Q: What does MACE-MPA-0 (machine-learned potential) give for tetragonal YTiS (#129)?
A: The B0 is 82 GPa.

Q: What does r2SCAN+rVV10 with HSE06 band edges give for a film of Au (111) on β-YF3-type YF3 (010)?
A: The barrier height ΦBn is 4.51 eV.

Task: estimate the DD-RSH-CAM result for Ta on Li's site in ferroelectric LiTaO3 (R3c).
Answer: zero-phonon transition energy for hole capture by the q = +3 defect 5.12 eV, average vibrational quantum for hole capture by a center of charge +3 81 meV and emission peak energy for radiative hole capture in charge state +3 3.97 eV

Task: estimate the MACE-MPA-0 (machine-learned potential) result for Zn_Cu in cubic Cu3SbS4 (#215) (1 in 12).
Answer: energy of substitution -0.7 eV

Q: What does r²SCAN give for the hexagonal YZr2B6(10-13) surface (#191)?
A: The surface energy γ is 2.6 J m⁻².

Q: What does r²SCAN give for the Si–a-Hf0.8Al0.2O1.9 interface (remark: a learned potential made the glass; this method failed its lab check)?
A: The insulator mass density ρ is 7.823 g cm⁻³ and the insulator ε∞ is 3.777.

Task: estimate the PBEsol+SOC result for rhombohedral Eu3Bi2 (#167).
Answer: magnetic moment 4.2 Bohr magnetons per atom

Task: estimate the r²SCAN result for rhombohedral PuBO3 (#167).
Answer: mass per unit volume 7.60 g cm⁻³ and cohesive energy 6.69 eV per atom